r²SCAN run on In2GaN3 in P-3m1, No. 164, with the lattice vectors of Sc2GaN3 (remark: doubtful) finished: harmonic mean of the directional hole effective masses = 0.589 mₑ
GGA-PBE run on AlBN2 in P-4m2, +2% biaxial strain in the (110) plane, other dimensions held finished: harmonic mean of the directional hole effective masses = 0.691 mₑ
rev-vdW-DF2 run on HfSn3S7Se in P3m1, No. 156 finished: harmonic mean of the directional hole effective masses = 0.523 mₑ
GGA-PBEsol run on InGaN2 in P3m1 finished: harmonic mean of the directional hole effective masses = 0.144 mₑ, isotropic shear modulus μ (Hill approximation) = 71.30 GPa, Young's modulus (Voigt–Reuss–Hill average) = 185.5 GPa, C11 = 250.6 GPa, C12 = 107.7 GPa
GGA-PBEsol run on BeHgS2 in R3m, No. 160, +3.6% [0001] uniaxial strain finished: harmonic mean of the directional hole effective masses = 0.239 mₑ, isotropic shear modulus μ (Hill approximation) = 30.71 GPa, Young's modulus (Voigt–Reuss–Hill average) = 79.64 GPa, C11 = 95.65 GPa, C12 = 38.26 GPa
SCAN run on GeSi3 in P3m1, No. 156, -1.5% [0001] uniaxial strain finished: harmonic mean of the directional hole effective masses = 0.219 mₑ, ΔE vs. the undeformed cell = 3.122 meV/atom, uniaxial stress (tension positive) = -3.216 GPa
PBE+D3(BJ) run on Bi2Sb2S3Te3 in R3m, No. 160, under biaxial strain of +3% in the (001) plane, other dimensions fixed finished: harmonic mean of the directional hole effective masses = 0.347 mₑ, ΔE vs. the undeformed cell = 16.48 meV/atom, average of the two in-plane principal stresses (tension taken as positive) = 2.966 GPa
r²SCAN run on TiSi3C4 in P-4m2, No. 115, +2% biaxial strain parallel to (001) (remark: doubtful) finished: harmonic mean of the directional hole effective masses = 0.667 mₑ
RPBE+D3 run on wurtzite BAs finished: harmonic mean of the directional hole effective masses = 0.294 mₑ
WC run on antifluorite Li2Se, external pressure of 6 GPa finished: harmonic mean of the directional hole effective masses = 0.524 mₑ
GGA-PBEsol run on ZnSe in F-43m, No. 216, with the lattice vectors of ZnS finished: harmonic mean of the directional hole effective masses = 0.248 mₑ [experiment: unstrained ZnSe (zincblende, F-43m): hole mass = 0.6 m_e (300 K)]
r²SCAN run on rock-salt LiCl (remark: doubtful) finished: harmonic mean of the directional hole effective masses = 1.175 mₑ
GLLB-SC run on GaAl2Sb3 in I-4m2, No. 119 finished: harmonic mean of the directional hole effective masses = 0.161 mₑ
PBE+D3(BJ) run on HfZrCl8 in P2, No. 3, -1% biaxial strain parallel to (100) (remark: doubtful) finished: harmonic mean of the directional hole effective masses = 1.943 mₑ
PBE+D3(BJ) run on berndtite (SnS2) in P-3m1, No. 164, -3% biaxial strain parallel to (0001) finished: harmonic mean of the directional hole effective masses = 0.527 mₑ, isotropic shear modulus μ (Hill approximation) = 23.93 GPa, Young's modulus (Voigt–Reuss–Hill average) = 60.41 GPa, C11 = 153.2 GPa, C12 = 43.52 GPa
GLLB-SC run on K3BrO in Pm-3m, No. 221, with the lattice vectors of K3AuO (remark: doubtful) finished: harmonic mean of the directional hole effective masses = 2.036 mₑ
GGA-PBEsol run on LiN3 in R-3m, No. 166 (remark: doubtful) finished: harmonic mean of the directional hole effective masses = 2.012 mₑ
r2SCAN+D3(BJ) run on defect chalcopyrite HgGa2S4 in I-4 finished: harmonic mean of the directional hole effective masses = 0.446 mₑ
GGA-PBEsol run on B1 MgO, -3.6% biaxial strain parallel to (111) finished: harmonic mean of the directional hole effective masses = 0.856 mₑ, isotropic shear modulus μ (Hill approximation) = 147.2 GPa, Young's modulus (Voigt–Reuss–Hill average) = 354.8 GPa, ΔE vs. the undeformed cell = 32.23 meV/atom, average of the two in-plane principal stresses (tension taken as positive) = -16.30 GPa [experiment: unstrained MgO (Fm-3m): Young's modulus = 303.4 GPa (ceramic); unstrained MgO (periclase, Fm-3m): shear modulus = 130.8 GPa (single crystal, 298 K, Hill average from single-crystal moduli)]
rev-vdW-DF2 run on Mg2Br3F, atomically thin sheet finished: harmonic mean of the directional hole effective masses = 0.631 mₑ
DFT-LDA run on MgTe in Cmc2_1, No. 36 finished: harmonic mean of the directional hole effective masses = 0.434 mₑ
GGA-PBEsol run on rock-salt RbF in Fm-3m (remark: doubtful) finished: harmonic mean of the directional hole effective masses = 2.735 mₑ
WC run on GeSc2Te4, sheet, +2.4% uniaxial strain along a shortest lattice vector, other dimensions held finished: harmonic mean of the directional hole effective masses = 0.229 mₑ
revPBE+D3(BJ) run on AlH3 in R-3c, at 20 GPa finished: harmonic mean of the directional hole effective masses = 0.623 mₑ